Simulation summary

r2SCAN+rVV10 gives ordered Sn₀.₅Ge₀.₅O in #99 a unit cell volume (4 atoms) of 61.33 Å³ and a volume per atom of 15.33 Å³.

r2SCAN meta-GGA predicts that Cu₃ClI₂ in #44 has a unit cell volume of 293.6 Å³ and a number of formula units Z of 2.

r2SCAN meta-GGA gives Sn₄Zr₅ in #193 a unit cell volume (Z = 2) of 401.8 Å³.

r2SCAN meta-GGA predicts that Pt₆Ni₅Ge in #71 has a unit cell volume (Z = 2) of 321.1 Å³.

r2SCAN+rVV10 predicts that galena (PbS) in Fm-3m has a unit cell volume (Z = 4) of 208.6 Å³.

SCAN gives PbSnBe₂Sb₄ in #82 a unit cell volume (16 atoms) of 454.1 Å³.

HISS gives AuPtW in #129 a unit cell volume of 95.83 Å³ and a number of formula units Z of 2.

DFT (PBEsol) gives MoSnSrO₆ in #149 a unit cell volume (Z = 1) of 129.6 Å³ and a volume per atom of 14.40 Å³.